compound  symmetry  method  result
Mg3Ni3MnO8  R-3m  r²SCAN+U  effective mass of conduction electrons within the a–b plane 1.1 m_0; electron effective mass along the c axis 1.2 m_0
K3ScSb2  Ibam, #72  r²SCAN+rVV10  electron effective mass along the c axis 1.3 m_0; effective mass of electrons along the crystallographic b axis 2.3 m_0; electron effective mass along a 5.6 m_0
Rb2MgPaSe4  P2/m, #10  r²SCAN+rVV10  conduction-band effective mass at 10° from [101] 21 m_0
Tl3Sc2USe6  C2/m, #12  r²SCAN+rVV10  effective mass of electrons along the crystallographic b axis 0.82 m_0; electron effective mass along a direction 2° from [100] 0.95 m_0; effective mass of electrons at an angle of 2° to the normal of the ab plane 11 m_0
Li4(OH)3Cl  P21/m  r2SCAN meta-GGA  electron effective mass along a direction 4° from [100] 0.55 m_0; effective mass of electrons at an angle of 4° to the normal of the ab plane 0.66 m_0; effective mass of electrons along the crystallographic b axis 0.66 m_0
La2CdCl8  C2/m, #12  r²SCAN+rVV10  effective electron mass at 6° to the c direction 15 m_0; effective mass of conduction electrons along a direction inclined 6° to the reciprocal lattice vector a* 46 m_0
TmLuCu2O2Se2  P4mm, #99  r2SCAN meta-GGA  effective mass of conduction electrons within the a–b plane 0.21 m_0; electron effective mass along the c axis 0.37 m_0
Rb2CeTe3O12  R-3m, #166  r2SCAN meta-GGA  effective mass of conduction electrons within the a–b plane 1.6 m_0; electron effective mass along the c axis 1.8 m_0
C6H6CuIN2O  P21/c, #14  r²SCAN+rVV10  electron effective mass along a 3.6 m_0; effective mass of electrons along the crystallographic b axis 4.7 m_0
CaGa2TeO6  C2/c, #15  r2SCAN meta-GGA  effective electron mass at 20° to the c direction 0.76 m_0; effective mass of electrons along the crystallographic b axis 4.0 m_0; effective mass of conduction electrons along a direction inclined 20° to the reciprocal lattice vector a* 5.0 m_0
Bi2AlS4Cl  C2/m, #12  r²SCAN+rVV10  effective mass of electrons along the crystallographic b axis 0.25 m_0; conduction-band effective mass at 12° from [10−1] 0.41 m_0; conduction-band effective mass at 7° from [101] 0.68 m_0
Ba8SrCa3W4O24  P-1, #2  r2SCAN meta-GGA  conduction-band effective mass at 18° from [01−1] 0.70 m_0; effective mass of conduction electrons along a direction inclined 28° to the reciprocal lattice vector a* 1.1 m_0; conduction-band effective mass at 17° from [111] 1.1 m_0
Na2Li2CoTeO6  C2, #5  r²SCAN+U  effective mass of electrons normal to the (100) plane 0.53 m_0; effective mass of electrons along the crystallographic b axis 0.54 m_0; electron effective mass along the c axis 0.65 m_0
In3SnBr5  P212121  r²SCAN+rVV10  effective mass of electrons along the crystallographic b axis 0.67 m_0; electron effective mass along the c axis 0.73 m_0; electron effective mass along a 0.79 m_0
RaPb2(CO3)2F2  R-3m, #166  r²SCAN+rVV10  effective mass of conduction electrons within the a–b plane 1.1 m_0; electron effective mass along the c axis 2.2 m_0
Li4CuNBr2  Immm, #71  r2SCAN meta-GGA  electron effective mass along a 0.26 m_0; effective mass of electrons along the crystallographic b axis 0.58 m_0; electron effective mass along the c axis 0.66 m_0
CuMgScTe3  P21/m  r²SCAN+rVV10  electron effective mass along a 0.32 m_0; effective mass of electrons along the crystallographic b axis 0.35 m_0; effective mass of electrons along the ab-plane normal 18 m_0
Na4MnGe2Se6  C2, #5  r2SCAN meta-GGA  conduction-band effective mass at 6° from [101] 0.58 m_0; effective mass of electrons along the crystallographic b axis 0.61 m_0; effective mass of electrons in the [10−1] direction 3.3 m_0
RbNa2VCl6  R3, #146  r²SCAN+U+rVV10  effective mass of conduction electrons within the a–b plane 11 m_0; electron effective mass along the c axis 10 m_0
Sr2ScNpO6  P21/c, #14  r2SCAN meta-GGA  effective mass of electrons along the crystallographic b axis 9.8 m_0; effective mass of conduction electrons along a direction inclined 18° to the reciprocal lattice vector a* 11 m_0
Rb3Sr2NpO6  C2/m, #12  r2SCAN meta-GGA  electron effective mass along a 7.0 m_0; effective mass of electrons along the crystallographic b axis 15 m_0
Cs2TiI5Br  I4mm, #107  r²SCAN+rVV10  effective mass of conduction electrons within the a–b plane 1.5 m_0; electron effective mass along the c axis 8.3 m_0
Rb6CaO4  P63mc, #186  r2SCAN meta-GGA  effective mass of conduction electrons within the a–b plane 0.57 m_0; electron effective mass along the c axis 0.51 m_0
Ba4CdRe2O12  R3m  r2SCAN meta-GGA  effective mass of conduction electrons within the a–b plane 1.9 m_0; electron effective mass along the c axis 16 m_0